We ran vdW-DF-cx on Rb2In2Te6O16 [P-1] and found that its formation energy per atom is -1.34 eV/atom. When C10H14CoN2O10P2 [P21/c] is calculated with r2SCAN+rVV10, the N 2p electron count per atom (filled states) is 2.2, the DOS-weighted average of E − E_VBM over occupied N 2p states is -7.75 eV, the H 1s electron count per atom (filled states) is 0.5, the DOS-weighted average of E − E_VBM over occupied H 1s states is -7.50 eV, the Co 3d electron count per atom (filled states) is 7.2 and the DOS-weighted average of E − E_VBM over occupied Co 3d states is -1.84 eV. When ZrY2K2S6 [C2/m] is calculated with r2SCAN+rVV10, the K 3p electron count per atom (filled states) is 6.0, the DOS-weighted average of E − E_VBM over occupied K 3p states is -12.83 eV, the Y 4d electron count per atom (filled states) is 1.8, the Zr 4d electron count per atom (filled states) is 2.5, the S 3p electron count per atom (filled states) is 4.8 and the DOS-weighted average of E − E_VBM over occupied S 3p states is -1.66 eV. We ran vdW-DF-C09 on Pb2Se3S [Fmm2] and found that its lowest Γ-point phonon frequency excluding acoustic modes (imaginary reported as negative) is -38.38 cm-1. When YTlRb2Cl6 [P21/c] is calculated with r2SCAN+rVV10 shifted to the HSE06 gap, the long-wavelength refractive index is 1.72, the electronic part of the relative permittivity (ε_el) is 2.97, the index of refraction at 589 nm is 1.76, the birefringence Δn at long wavelengths is 0.012, the Δn(589 nm) is 0.013 and the Abbe number is 32. When a Be_{B} center in Tl3BSe3 [P21/m] (growth conditions giving the lowest defect formation energy) is calculated with r2SCAN+rVV10 with HSE06 band edges, the defect formation energy with E_F halfway between the VBM and CBM is 0.25 eV. We ran DFT (r2SCAN) on RuLaGe3 [I4mm] and found that its spectral width of the hyperbolic regime is 0.00 eV and its mean imaginary part of the interband dielectric function from 800 to 2500 nm is 26. When Sn on Si's site in amorphous Si3N4 is calculated with hybrid DFT (HSE06) (remark: this method missed its lab check in oxides; a learned potential made the glass; only 3 of 6 sites gave a value), the standard deviation over sites of the vertical charge transition level above the VBM, charge 0 to -1 is 0.45 eV.